DFT results

DFT-HSE06 run on Li3N (space group Pm-3m, #221) finished: unit cell volume = 56.84 Å³, number of atoms in the cell = 4
DFT-PBE run on HfTi2CN2 (space group P-3m1) finished: unit cell volume = 63.58 Å³, number of formula units Z = 1, volume per atom = 10.60 Å³
SG4 run on TiMo8 (space group I4/mmm) finished: unit cell volume (18 atoms) = 276.3 Å³
PW91 run on Ag finished: unit cell volume (4 atoms) = 71.01 Å³
DFT-PBE run on ZrTaWN3 (space group P3m1, #156) finished: unit cell volume (Z = 1) = 65.28 Å³, volume per atom = 10.88 Å³
DFT-PBEsol run on HfTi3CrC5 (space group R3m, #160) finished: unit cell volume (hexagonal axes) = 299.6 Å³, number of formula units Z = 3, volume per atom = 9.987 Å³
DFT-PBEsol run on TiMoSi2 (space group P21/m, #11) finished: unit cell volume = 113.8 Å³, number of formula units Z = 2
r2SCAN+rVV10 run on La2ZnSn (space group Pmm2) finished: unit cell volume = 113.7 Å³, number of atoms in the cell = 4